{"formula": "ZnNi₉Fe₂", "sg": "No. 123", "xc": "r²SCAN", "remark": "metallic, and in good metals electrons carry most of the heat", "B/G": 2.04, "P-wave velocity VP [km/s]": 6.13, "transverse elastic wave velocity vt [km/s]": 3.34, "average sound speed v_avg [km/s]": 3.72, "T_Debye [K]": 500, "minimum lattice thermal conductivity κ_min [W m⁻¹ K⁻¹]": 1.5}
{"formula": "FeZrHfSi₂", "sg": "No. 12", "xc": "r²SCAN", "remark": "metallic, and in good metals electrons carry most of the heat", "B/G": 1.47, "P-wave velocity VP [km/s]": 5.98, "transverse elastic wave velocity vt [km/s]": 3.57, "average sound speed v_avg [km/s]": 3.95, "T_Debye [K]": 467, "minimum lattice thermal conductivity κ_min [W m⁻¹ K⁻¹]": 1.2}
{"formula": "C₁₂H₁₂O₆P₂Pb", "sg": "No. 15", "xc": "r²SCAN+rVV10", "B/G": 2.13, "P-wave velocity VP [km/s]": 3.54, "transverse elastic wave velocity vt [km/s]": 1.90, "average sound speed v_avg [km/s]": 2.12, "T_Debye [K]": 289, "minimum lattice thermal conductivity κ_min [W m⁻¹ K⁻¹]": 0.85}
{"formula": "YRhIr2Ga4", "sg": "R-3m", "xc": "r²SCAN", "remark": "metallic, and in good metals electrons carry most of the heat", "B/G": 2.24, "P-wave velocity VP [km/s]": 4.55, "transverse elastic wave velocity vt [km/s]": 2.41, "average sound speed v_avg [km/s]": 2.69, "T_Debye [K]": 316, "minimum lattice thermal conductivity κ_min [W m⁻¹ K⁻¹]": 0.81}
{"formula": "SrYCuTe3", "sg": "P21/m", "xc": "r²SCAN+rVV10", "B/G": 1.90, "P-wave velocity VP [km/s]": 3.53, "transverse elastic wave velocity vt [km/s]": 1.96, "average sound speed v_avg [km/s]": 2.19, "T_Debye [K]": 208, "minimum lattice thermal conductivity κ_min [W m⁻¹ K⁻¹]": 0.42}
{"formula": "Au₂PtSc", "sg": "No. 139", "xc": "r²SCAN", "remark": "metallic, and in good metals electrons carry most of the heat", "B/G": 3.87, "P-wave velocity VP [km/s]": 3.74, "transverse elastic wave velocity vt [km/s]": 1.64, "average sound speed v_avg [km/s]": 1.85, "T_Debye [K]": 214, "minimum lattice thermal conductivity κ_min [W m⁻¹ K⁻¹]": 0.59}
{"formula": "RuNiMo", "sg": "No. 63", "xc": "r²SCAN", "remark": "metallic, and in good metals electrons carry most of the heat", "B/G": 2.51, "P-wave velocity VP [km/s]": 6.31, "transverse elastic wave velocity vt [km/s]": 3.22, "average sound speed v_avg [km/s]": 3.61, "T_Debye [K]": 455, "minimum lattice thermal conductivity κ_min [W m⁻¹ K⁻¹]": 1.3}
{"formula": "CuEuPrS₃", "sg": "No. 62", "xc": "r²SCAN", "B/G": 1.76, "P-wave velocity VP [km/s]": 4.63, "transverse elastic wave velocity vt [km/s]": 2.63, "average sound speed v_avg [km/s]": 2.93, "T_Debye [K]": 313, "minimum lattice thermal conductivity κ_min [W m⁻¹ K⁻¹]": 0.71}
{"formula": "chursinite (Hg₃AsO₄)", "xc": "r²SCAN", "B/G": 2.44, "P-wave velocity VP [km/s]": 2.55, "transverse elastic wave velocity vt [km/s]": 1.31, "average sound speed v_avg [km/s]": 1.47, "T_Debye [K]": 169, "minimum lattice thermal conductivity κ_min [W m⁻¹ K⁻¹]": 0.43}
{"formula": "CrAgCaF₆", "sg": "No. 163", "xc": "r²SCAN+U", "B/G": 3.27, "P-wave velocity VP [km/s]": 4.13, "transverse elastic wave velocity vt [km/s]": 1.93, "average sound speed v_avg [km/s]": 2.17, "T_Debye [K]": 265, "minimum lattice thermal conductivity κ_min [W m⁻¹ K⁻¹]": 0.75}
{"formula": "Cu₂GdSi₂", "sg": "No. 139", "xc": "r²SCAN", "remark": "metallic, and in good metals electrons carry most of the heat", "B/G": 1.53, "P-wave velocity VP [km/s]": 5.66, "transverse elastic wave velocity vt [km/s]": 3.35, "average sound speed v_avg [km/s]": 3.71, "T_Debye [K]": 440, "minimum lattice thermal conductivity κ_min [W m⁻¹ K⁻¹]": 1.1}
{"formula": "AlIr₂Sc₄", "sg": "No. 166", "xc": "r²SCAN", "remark": "metallic, and in good metals electrons carry most of the heat", "B/G": 3.25, "P-wave velocity VP [km/s]": 4.79, "transverse elastic wave velocity vt [km/s]": 2.24, "average sound speed v_avg [km/s]": 2.52, "T_Debye [K]": 280, "minimum lattice thermal conductivity κ_min [W m⁻¹ K⁻¹]": 0.72}
{"formula": "TaHf₃N", "sg": "No. 221", "xc": "r²SCAN", "remark": "metallic, and in good metals electrons carry most of the heat", "B/G": 1.72, "P-wave velocity VP [km/s]": 4.75, "transverse elastic wave velocity vt [km/s]": 2.72, "average sound speed v_avg [km/s]": 3.02, "T_Debye [K]": 346, "minimum lattice thermal conductivity κ_min [W m⁻¹ K⁻¹]": 0.84}
{"formula": "Al₇Ta₆", "sg": "No. 166", "xc": "r²SCAN", "remark": "metallic, and in good metals electrons carry most of the heat", "B/G": 1.66, "P-wave velocity VP [km/s]": 5.51, "transverse elastic wave velocity vt [km/s]": 3.19, "average sound speed v_avg [km/s]": 3.54, "T_Debye [K]": 417, "minimum lattice thermal conductivity κ_min [W m⁻¹ K⁻¹]": 1.0}
{"formula": "Cu₃Ca₅", "sg": "No. 140", "xc": "r²SCAN", "remark": "metallic, and in good metals electrons carry most of the heat", "B/G": 2.24, "P-wave velocity VP [km/s]": 4.17, "transverse elastic wave velocity vt [km/s]": 2.20, "average sound speed v_avg [km/s]": 2.46, "T_Debye [K]": 245, "minimum lattice thermal conductivity κ_min [W m⁻¹ K⁻¹]": 0.53}
{"formula": "Ni₃O₄", "sg": "No. 65", "xc": "r²SCAN+U", "B/G": 1.86, "P-wave velocity VP [km/s]": 7.02, "transverse elastic wave velocity vt [km/s]": 3.93, "average sound speed v_avg [km/s]": 4.37, "T_Debye [K]": 606, "minimum lattice thermal conductivity κ_min [W m⁻¹ K⁻¹]": 1.8}
{"formula": "Ti6InSb", "sg": "Amm2", "xc": "r²SCAN", "remark": "metallic, and in good metals electrons carry most of the heat", "B/G": 2.32, "P-wave velocity VP [km/s]": 5.44, "transverse elastic wave velocity vt [km/s]": 2.85, "average sound speed v_avg [km/s]": 3.18, "T_Debye [K]": 362, "minimum lattice thermal conductivity κ_min [W m⁻¹ K⁻¹]": 0.90}
{"formula": "La8P4S3", "sg": "C2/m", "xc": "r²SCAN+rVV10", "remark": "metallic, and in good metals electrons carry most of the heat", "B/G": 1.75, "P-wave velocity VP [km/s]": 4.94, "transverse elastic wave velocity vt [km/s]": 2.81, "average sound speed v_avg [km/s]": 3.13, "T_Debye [K]": 306, "minimum lattice thermal conductivity κ_min [W m⁻¹ K⁻¹]": 0.64}
{"formula": "ZnCuIrLa", "sg": "No. 160", "xc": "r²SCAN", "remark": "metallic, and in good metals electrons carry most of the heat", "B/G": 2.99, "P-wave velocity VP [km/s]": 3.71, "transverse elastic wave velocity vt [km/s]": 1.78, "average sound speed v_avg [km/s]": 2.00, "T_Debye [K]": 220, "minimum lattice thermal conductivity κ_min [W m⁻¹ K⁻¹]": 0.55}
{"formula": "AlGaNi₂Fe₂Ti₂", "sg": "No. 115", "xc": "r²SCAN", "remark": "metallic, and in good metals electrons carry most of the heat", "B/G": 1.78, "P-wave velocity VP [km/s]": 6.44, "transverse elastic wave velocity vt [km/s]": 3.65, "average sound speed v_avg [km/s]": 4.06, "T_Debye [K]": 521, "minimum lattice thermal conductivity κ_min [W m⁻¹ K⁻¹]": 1.4}
{"formula": "RhBiO₃", "sg": "No. 63", "xc": "r²SCAN", "B/G": 2.33, "P-wave velocity VP [km/s]": 4.94, "transverse elastic wave velocity vt [km/s]": 2.58, "average sound speed v_avg [km/s]": 2.89, "T_Debye [K]": 374, "minimum lattice thermal conductivity κ_min [W m⁻¹ K⁻¹]": 1.1}
{"formula": "GaMnMgO₄", "sg": "No. 91", "xc": "r²SCAN+U", "B/G": 2.32, "P-wave velocity VP [km/s]": 7.46, "transverse elastic wave velocity vt [km/s]": 3.91, "average sound speed v_avg [km/s]": 4.37, "T_Debye [K]": 592, "minimum lattice thermal conductivity κ_min [W m⁻¹ K⁻¹]": 1.8}
{"formula": "Bi₆CaSr", "sg": "No. 123", "xc": "r²SCAN+rVV10", "remark": "metallic, and in good metals electrons carry most of the heat", "B/G": 4.40, "P-wave velocity VP [km/s]": 2.64, "transverse elastic wave velocity vt [km/s]": 1.10, "average sound speed v_avg [km/s]": 1.25, "T_Debye [K]": 118, "minimum lattice thermal conductivity κ_min [W m⁻¹ K⁻¹]": 0.27}
{"formula": "AuTaZr", "sg": "No. 129", "xc": "r²SCAN", "remark": "metallic, and in good metals electrons carry most of the heat", "B/G": 2.64, "P-wave velocity VP [km/s]": 4.19, "transverse elastic wave velocity vt [km/s]": 2.10, "average sound speed v_avg [km/s]": 2.36, "T_Debye [K]": 262, "minimum lattice thermal conductivity κ_min [W m⁻¹ K⁻¹]": 0.65}